DFT results

- diamond cubic Si, substitutional B dopant complexed with C at an interstitial site: DFT-r2SCAN transition level above valence band (+1/0) -0.10 eV, transition level above valence band (0/-1) 0.84 eV
- baddeleyite-type HfO2, Al on the Hf site complexed with Ti on the Hf site: DFT-HSE06 (remark: the host may rearrange around Al_Hf–Ti_Hf(+1)) transition level above valence band (+1/0) 0.56 eV, transition level below conduction band (+1/0) 5.13 eV
- cassiterite (SnO2), F on the O site complexed with the O vacancy: DFT-HSE06 transition level above valence band (+3/+1) 1.98 eV, transition level below conduction band (+3/+1) 0.86 eV
- cristobalite-type BAsO4, Si on the As site: r2SCAN with HSE06 band edges (remark: further charges may be stable) transition level above valence band (0/-1) 2.40 eV, transition level below conduction band (0/-1) 4.47 eV
- Hg2CdZnS4 (I-42m), H at an interstitial site: r2SCAN with HSE06 band edges transition level above valence band (+1/0) 1.36 eV, transition level below conduction band (+1/0) 0.01 eV
- AgTaS3 (Cmcm), P on the S site, site 8f at 0 0.33 0.57: r2SCAN with HSE06 band edges (remark: further charges may be stable) transition level above valence band (+1/-1) 0.33 eV, transition level below conduction band (+1/-1) 0.05 eV
- rhombohedral double perovskite Ba2BiSbO6, F on the O site: r2SCAN with HSE06 band edges transition level above valence band (+1/-1) 2.43 eV
- c-In2O3, W on the In site complexed with H at an interstitial site: DFT-HSE06 (remark: at or just beyond a band edge in HSE06) transition level above valence band (+3/+1) 2.84 eV, transition level below conduction band (+3/+1) -0.24 eV